Simulation summary

crystal  space group  theory  conduction-band density of states mass from G₀W₀ [m₀]
TlBa2NbO6  R-3  G₀W₀@r2SCAN, with spin-orbit coupling where it matters, at 300 K  0.70